First-principles data

formula	symmetry	system	method	result
La2MnNbN5	Cmc21	-	r2SCAN	energy above the hull (EAH) 70 meV per atom; cohesive energy (E_coh) 5.82 eV atom⁻¹; electronic DOS g(EF) 0.10 per eV per atom; bare electronic specific heat coefficient γ 2.16 mJ/(mol K²); ρ_calc 6.63 g/cm^3
TaIrCo4	F-43m	+0.75% biaxial strain in the (001) plane	PBEsol+DMFT	electronic specific-heat coefficient γ 76.92 mJ/(mol K²)
ordered CrTa0.5Nb0.5C2	P2/m	-	PBEsol+DMFT	electronic specific-heat coefficient γ 27.816 mJ/(mol K²)
Sn3F8	P21/c	-	r2SCAN+rVV10	Cv(50 K) 67 J/(mol K); Cv(100 K) 139 J/(mol K); Cv(200 K) 209 J/(mol K); Cv(298 K) 239 J/(mol K); Cv(600 K) 264 J/(mol K); Cv(1000 K) 271 J/(mol K)
Bi3Te2Se	P-3m1	-	r2SCAN+rVV10	energy above the hull (EAH) 1 meV per atom; cohesive energy (E_coh) 2.84 eV atom⁻¹; electronic DOS g(EF) 0.04 per eV per atom; bare electronic specific heat coefficient γ 0.54 mJ/(mol K²); ρ_calc 7.98 g/cm^3; SOC-corrected formation energy -0.223 eV atom⁻¹
LuTlTe2	R-3m	-	PBEsol	min. optical phonon freq. at Γ (imag. as negative) 44.25 cm-1; directionally averaged linear coefficient of thermal expansion (CTE) at room temperature 17.68 ppm/°C; in-plane (⊥ c) coefficient of linear thermal expansion at room temperature 14.22 ppm/°C; linear expansion coefficient α∥c at room temperature 24.58 ppm/°C; thermodynamic Grüneisen parameter γth at room temperature 1.536; constant-pressure heat capacity at room temperature 100.72 J/(mol K)
Na2LiY3Se6	C2/m	-	r2SCAN+rVV10	vibrational entropy at 50 K 46 J/(mol K); vibrational entropy at 100 K 155 J/(mol K); vibrational entropy at 200 K 326 J/(mol K); vibrational entropy at 298 K 438 J/(mol K); vibrational entropy at 600 K 642 J/(mol K); vibrational entropy at 1000 K 794 J/(mol K)
Zr2Ni2Ge	C2/c	-	r2SCAN	energy above the hull (EAH) 89 meV per atom; cohesive energy (E_coh) 5.52 eV atom⁻¹; electronic DOS g(EF) 0.84 per eV per atom; bare electronic specific heat coefficient γ 9.95 mJ/(mol K²); ρ_calc 7.83 g/cm^3
Lu2Mo2O7	I41/a	-	r2SCAN+U, quasi-harmonic to first order, at constant pressure, with the electrons' part, if any	isobaric heat capacity Cp at room temperature from r2SCAN with a Hubbard U correction 222 J/(mol K)
Fe2Ni	Pnma	-	r2SCAN	energy above the hull (EAH) 53 meV per atom; cohesive energy (E_coh) 4.69 eV atom⁻¹; electronic DOS g(EF) 0.62 per eV per atom; bare electronic specific heat coefficient γ 4.38 mJ/(mol K²); ρ_calc 8.22 g/cm^3
ordered CuIn0.5Al0.5Te2	I-4	-	r2SCAN+rVV10	vibrational entropy at 50 K 26.8 J/(mol K); vibrational entropy at 100 K 66.4 J/(mol K); vibrational entropy at 200 K 123.2 J/(mol K); vibrational entropy at 298 K 160.4 J/(mol K); vibrational entropy at 600 K 228.4 J/(mol K); vibrational entropy at 1000 K 278.8 J/(mol K)
NbMnPt2	P4/mmm	-	r2SCAN	energy above the hull (EAH) 115 meV per atom; cohesive energy (E_coh) 5.88 eV atom⁻¹; electronic DOS g(EF) 0.27 per eV per atom; bare electronic specific heat coefficient γ 2.56 mJ/(mol K²); ρ_calc 14.67 g/cm^3; SOC-corrected formation energy -0.611 eV atom⁻¹
VRh5Zn4	P4/mmm	-	r2SCAN	energy above the hull (EAH) 41 meV per atom; cohesive energy (E_coh) 4.25 eV atom⁻¹; electronic DOS g(EF) 0.55 per eV per atom; bare electronic specific heat coefficient γ 13.0 mJ/(mol K²); ρ_calc 10.29 g/cm^3
BaSrGaGeN	P21/m	-	r2SCAN+rVV10	Cv(50 K) 44.5 J/(mol K); Cv(100 K) 81.5 J/(mol K); Cv(200 K) 107.0 J/(mol K); Cv(298 K) 115.0 J/(mol K); Cv(600 K) 122.0 J/(mol K); Cv(1000 K) 123.5 J/(mol K)
PmAlO3	Pnma	-	r2SCAN, harmonic	upper edge divided by lower edge of the lowest-frequency gap in the r2SCAN phonon spectrum (set to 1 without a gap) 1.04; r2SCAN ZPE 72.6 meV per atom; r2SCAN phonon entropy Sph(298 K) 86.0 J/(mol K)
Pd3Al	Pm-3m	-	PBEsol+DMFT	electronic specific-heat coefficient γ 5.996 mJ/(mol K²)
SrZr4(PO4)6	R-3	-	r2SCAN	Cv(50 K) 105 J/(mol K); Cv(100 K) 248 J/(mol K); Cv(200 K) 452 J/(mol K); Cv(298 K) 574 J/(mol K); Cv(600 K) 752 J/(mol K); Cv(1000 K) 822 J/(mol K)
YAu2ZnAl	I-4m2	-	r2SCAN	energy above the hull (EAH) 29 meV per atom; cohesive energy (E_coh) 3.88 eV atom⁻¹; electronic DOS g(EF) 0.47 per eV per atom; bare electronic specific heat coefficient γ 5.55 mJ/(mol K²); ρ_calc 9.84 g/cm^3; SOC-corrected formation energy -0.703 eV atom⁻¹
YNi4Sn	Cmmm	-	PBEsol+DMFT	electronic specific-heat coefficient γ 15.972 mJ/(mol K²)
Rb2MgU2S6	C2/m	-	r2SCAN+rVV10	energy above the hull (EAH) 26 meV per atom; cohesive energy (E_coh) 4.80 eV atom⁻¹; electronic DOS g(EF) 0.20 per eV per atom; bare electronic specific heat coefficient γ 5.2 mJ/(mol K²); ρ_calc 4.56 g/cm^3; SOC-corrected formation energy -1.720 eV atom⁻¹
ordered ScSb0.5As0.5	R-3m	-	PBEsol	min. optical phonon freq. at Γ (imag. as negative) 140.7 cm-1; directionally averaged linear coefficient of thermal expansion (CTE) at room temperature 10.54 ppm/°C; thermodynamic Grüneisen parameter γth at room temperature 1.450; constant-pressure heat capacity at room temperature 47.90 J/(mol K); S at 298.15 K 65.60 J/(mol K)
Ni4Au2Cu3	C2/m	-	PBEsol+DMFT	electronic specific-heat coefficient γ 42.120 mJ/(mol K²)
Ti6SnN	R-3m	-	r2SCAN	energy above the hull (EAH) 66 meV per atom; cohesive energy (E_coh) 5.17 eV atom⁻¹; electronic DOS g(EF) 0.46 per eV per atom; bare electronic specific heat coefficient γ 8.56 mJ/(mol K²); ρ_calc 5.42 g/cm^3; SOC-corrected formation energy -0.653 eV atom⁻¹
MoPd6Zn	P4/mmm	-	r2SCAN	energy above the hull (EAH) 10 meV per atom; cohesive energy (E_coh) 4.19 eV atom⁻¹; electronic DOS g(EF) 0.36 per eV per atom; bare electronic specific heat coefficient γ 6.80 mJ/(mol K²); ρ_calc 11.3 g/cm^3
Ba2MnPuSe5	Cmc21	-	r2SCAN+rVV10	energy above the hull (EAH) 8 meV per atom; cohesive energy (E_coh) 4.63 eV atom⁻¹; electronic DOS g(EF) 0.19 per eV per atom; bare electronic specific heat coefficient γ 3.96 mJ/(mol K²); ρ_calc 6.12 g/cm^3; SOC-corrected formation energy -1.844 eV atom⁻¹
CoNiCuGe2	Pmma	-	r2SCAN	energy above the hull (EAH) 24 meV per atom; cohesive energy (E_coh) 4.33 eV atom⁻¹; electronic DOS g(EF) 0.41 per eV per atom; bare electronic specific heat coefficient γ 4.90 mJ/(mol K²); ρ_calc 8.52 g/cm^3
A15 Zr3Sn	Pm-3n	-	r2SCAN	Cv(50 K) 39.6 J/(mol K); Cv(100 K) 75.6 J/(mol K); Cv(200 K) 92.8 J/(mol K); Cv(298 K) 96.4 J/(mol K); Cv(600 K) 98.8 J/(mol K); Cv(1000 K) 99.6 J/(mol K)
beta-potassium tetrafluoroargentate(II) (K2AgF4)	-	-	r2SCAN	Cv(50 K) 46.9 J/(mol K); Cv(100 K) 100.8 J/(mol K); Cv(200 K) 145.6 J/(mol K); Cv(298 K) 159.6 J/(mol K); Cv(600 K) 170.8 J/(mol K); Cv(1000 K) 172.9 J/(mol K)
ordered Sr1.5Ca1.5Zn2	Amm2	-	r2SCAN	energy above the hull (EAH) 39 meV per atom; cohesive energy (E_coh) 1.91 eV atom⁻¹; electronic DOS g(EF) 0.89 per eV per atom; bare electronic specific heat coefficient γ 10.45 mJ/(mol K²); ρ_calc 3.34 g/cm^3
V6RuGe	Pm-3	-	r2SCAN	energy above the hull (EAH) 31 meV per atom; cohesive energy (E_coh) 5.11 eV atom⁻¹; electronic DOS g(EF) 0.79 per eV per atom; bare electronic specific heat coefficient γ 14.80 mJ/(mol K²); ρ_calc 7.48 g/cm^3
TiV2Pd8	C2/m	-	r2SCAN	energy above the hull (EAH) 45 meV per atom; cohesive energy (E_coh) 4.64 eV atom⁻¹; electronic DOS g(EF) 0.76 per eV per atom; bare electronic specific heat coefficient γ 19.7 mJ/(mol K²); ρ_calc 10.27 g/cm^3
Sc2Pd3Ga2	C2/m	-	r2SCAN	energy above the hull (EAH) 77 meV per atom; cohesive energy (E_coh) 4.53 eV atom⁻¹; electronic DOS g(EF) 0.50 per eV per atom; bare electronic specific heat coefficient γ 8.26 mJ/(mol K²); ρ_calc 7.61 g/cm^3